With r2SCAN+SOC, we obtain for electrons in LiBaBS3 in P21/c a thermoelectric power (TEP) at 900 K with doping of 1e+18 per cubic centimetre of -615 μV/K, a thermoelectric power (TEP) at 900 K with doping of 1e+19 per cubic centimetre of -417 μV/K, a thermoelectric power (TEP) at 900 K with doping of 1e+20 per cubic centimetre of -227 μV/K and a thermoelectric power (TEP) at 900 K with doping of 1e+21 per cubic centimetre of -89 μV/K.
With r2SCAN+SOC, we obtain for electron carriers in Au3GeP7 in P21/m, No. 11 (remark: The undoped crystal's own electrons and holes change the coefficient by 10 μV/K or more up to 10²⁰ per cm³ at 300 K, up to 10²⁰ at 600 K and up to 10²¹ at 900 K, and the second set's often at heavier doping and lower temperature too. Those values, of which some even have their sign reversed, hang on the overlap, and on giving electrons and holes the same relaxation time. r2SCAN can close a real gap. HSE06 gives these bands no gap) a thermoelectric power (TEP) at 900 K with doping of 1e+18 per cubic centimetre of 4 μV/K, a thermoelectric power (TEP) at 900 K with doping of 1e+19 per cubic centimetre of 3 μV/K, a thermoelectric power (TEP) at 900 K with doping of 1e+20 per cubic centimetre of -7 μV/K and a thermoelectric power (TEP) at 900 K with doping of 1e+21 per cubic centimetre of -52 μV/K.